Computed values

TaCo2Al [Fm-3m] (-2.25% uniaxial strain along [110], other dimensions held) was studied in PBEsol+DMFT, where its largest lasting moment of a d shell in the paramagnet equals 0.460 μB, its largest instantaneous moment of a d shell equals 1.446 μB and its mass enhancement of the quasiparticles equals 1.802.

HfVS₂Se₂ [#12] was studied in PBEsol+DMFT, where its largest lasting moment of a d shell in the paramagnet equals 0.989 μB, its largest instantaneous moment of a d shell equals 1.971 μB and its mass enhancement of the quasiparticles equals 1.887.

Within PBEsol+DMFT, MnBaGe [#129] (at a pressure of 1 GPa) is found to have a largest lasting moment of a d shell in the paramagnet of 2.611 μB and a largest instantaneous moment of a d shell of 3.034 μB.

ReFePt [P3m1] was studied in PBEsol+DMFT (remark: not the ground state), where its largest lasting moment of a d shell in the paramagnet equals 0.969 μB, its largest instantaneous moment of a d shell equals 2.075 μB and its mass enhancement of the quasiparticles equals 1.802.